## LuRhAu2 (space group P4/mmm)
r2SCAN meta-GGA results
remark: without LO-TO splitting
highest optical phonon frequency at Γ: 161 1/cm

## Sc5As2Te2 (space group Cmce)
r2SCAN meta-GGA results
volume scaling exponent of the magnetic moment: 4.22
inverse volume compressibility: 70.5 GPa

## PdSiSe3 (space group C2/m), at a temperature of 300 K
r²SCAN+rVV10 results
κL,a: 1.0 W m⁻¹ K⁻¹
b-direction phonon thermal conductivity kph: 24 W m⁻¹ K⁻¹
lattice thermal conductivity along the c axis: 1.2 W m⁻¹ K⁻¹

## double perovskite LiLa2IrO6
r2SCAN meta-GGA results
highest phonon frequency ω_max: 687 1/cm
average phonon frequency: 316 1/cm
Debye temperature θD from the average phonon frequency: 607 K
width of the largest phonon bandgap: 55 1/cm
E_ZPE: 58.8 meV atom⁻¹
specific heat at constant volume at 298 K: 0.349 kJ/(kg K)

## Pt5Cu4Zn (space group P4/mmm)
r2SCAN meta-GGA results
remark: metallic, and in good metals electrons carry most of the heat
ratio of bulk modulus to shear modulus: 3.18
longitudinal sound velocity: 4.36 km s⁻¹
shear sound velocity: 2.05 km s⁻¹
average sound velocity: 2.31 km s⁻¹
Debye temperature θD: 288 K
minimum lattice thermal conductivity: 0.83 W m⁻¹ K⁻¹

## BaAgAlSn2 (space group I-4m2)
r2SCAN meta-GGA results
EFG tensor eigenvalue Vzz for Al: -1.47 ×10²¹ V/m²
ηQ(Al): 0.00
Al quadrupolar coupling constant CQ (absolute value): 5.21 MHz
highest Al NQR frequency: 1.56 MHz
EFG tensor eigenvalue Vzz for Sn: 11.4 ×10²¹ V/m²
ηQ(Sn): 0.98

## AgCuZnSnTe4 (space group I-4)
r²SCAN+rVV10 results
computed bandgap: 0.14 eV

## CrRh2Se4 (space group C2/m), 120° spiral spin structure
DFT (PBEsol) results
mean distance to the closest neighbouring atom: 2.469 Å

## MnGaSi (space group I4/mmm), +1% biaxial strain parallel to (001)
DFT (PBEsol) results
mean atomic volume: 13.3 Å3/atom

## Ba3TaP3O (space group Pnma)
r²SCAN+rVV10 results
rigidity modulus: 18.2 GPa
elastic modulus: 48.3 GPa
Poisson's ratio ν: 0.32
density: 4.85 g cm⁻³
inverse volume compressibility: 45.4 GPa
AU: 1.1

## Mg4Nb2O9 (space group P-3c1), O 1s core level, reference: IrO2, in space group 136
r2SCAN meta-GGA results
binding energy relative to the valence band maximum: 527.84 eV
binding energy shift ΔEB: -2.16 eV
initial-state shift: -3.92 eV
screening correction to the initial-state core-level shift: 1.76 eV

## Ca2EuAsCl3 (space group P4/mmm)
r²SCAN+rVV10 results
Re(ε) at 633 nm: 5.4
Im(ε) at 633 nm: 1.1